First-principles data

Within r2SCAN, scandium zirconium nitride (ScZr3N5) (Cm) is found to have a cell volume V of 236.5 Å³ and a number of formula units Z of 2.

GaAl3P3Sb (Pmm2) was studied in PBEsol, where its unit cell volume equals 178.5 Å³ and its number of formula units Z equals 1.

mullite-type Bi2Fe4O9 was studied in HSEsol, where its unit-cell volume equals 397.2 Å³ and its number of atoms in the cell equals 30.

yttrium gold silicide (YAu2Si2) (I4/mmm) was studied in r2SCAN, where its conventional cell volume equals 183.7 Å³ and its number of formula units Z equals 2.

Sn (Ia-3) was studied in PBEsol, where its unit cell volume (16 atoms) equals 502.4 Å³ and its volume per atom equals 31.40 Å³.

Within LDA, the Zr-Pd-Zn compound ZrPd2Zn (I4/mmm) is found to have a unit cell volume of 122.1 Å³ and a number of atoms in the cell of 8.

NaCoPO4 (Aem2) was studied in PBE, where its volume of the conventional unit cell equals 397.9 Å³ and its number of formula units Z equals 4.

HoOCl (Pmmn) was studied in r2SCAN+rVV10, where its volume of the conventional unit cell (Z = 2) equals 127.0 Å³ and its volume per atom equals 21.17 Å³.

the Zr-Ag-Cu compound ZrAgCu4 (F-43m) was studied in r2SCAN, where its unit cell volume (24 atoms) equals 333.5 Å³.

GePb3 (I-42d) was studied in PBEsol, where its volume of the unit cell (Z = 4) equals 578.2 Å³.

ordered Hf0.5Ti0.5O2 (P2/c) was studied in MACE-MPA-0+D3(BJ) (machine-learned potential) (remark: doubtful: it relaxed to a cell whose proportions differ from the given one's by over 8%), where its unit cell volume (12 atoms) equals 126.0 Å³.

gamma-TiAl was studied in PBE, where its unit cell volume equals 32.42 Å³ and its number of atoms in the cell equals 2.

Within r2SCAN, strontium calcium tin selenide (Sr2CaSnSe4) (Cm) is found to have a cell volume (32 atoms) of 937.3 Å³ and a volume per atom of 29.29 Å³.

Within PET-MAD-S 1.6 (machine-learned potential), rocksalt SnAs (Fm-3m) is found to have a conventional cell volume (Z = 4) of 191.2 Å³.

Within revTPSS, spinel CuRh2S4 (Fd-3m) is found to have a conventional cell volume of 939.1 Å³ and a number of atoms in the cell of 56.

Within r2SCAN, hilgardite-type Sr2B5O9Cl is found to have a unit cell volume (68 atoms) of 840.5 Å³.

ThSiF8 (Amm2) was studied in r2SCAN+rVV10, where its volume of the unit cell (20 atoms) equals 285.0 Å³.

Within r2SCAN, the Sc-Ni-Rh-Pt compound Sc4NiRh2Pt (R-3m) is found to have a unit cell volume (hexagonal axes, 24 atoms) of 399.6 Å³.

WMo3Se2Te6 (P3m1) was studied in rev-vdW-DF2, where its volume of the unit cell equals 289.1 Å³ and its number of formula units Z equals 1.

Within MACE-MPA-0 (machine-learned potential), Lu4AlSiNO8 (P21/c) is found to have a unit-cell volume of 774.9 Å³ and a number of atoms in the cell of 60.

lanthanum indium iron oxide (La2InFeO6) (R-3) was studied in r2SCAN+rVV10 (remark: not the ground state), where its unit-cell volume (hexagonal axes) equals 389.8 Å³, its number of formula units Z equals 3 and its volume per atom equals 12.99 Å³.

zirconium iron silicide (ZrFe5Si3) (P4/mmm) was studied in r2SCAN, where its volume of the unit cell equals 117.1 Å³, its number of formula units Z equals 1 and its volume per atom equals 13.01 Å³.

Within optB88-vdW, LuRh2 Laves phase is found to have a unit cell volume (24 atoms) of 414.5 Å³.

Within r2SCAN, Ca2FeN2 (C2/m) is found to have a unit cell volume (20 atoms) of 312.0 Å³.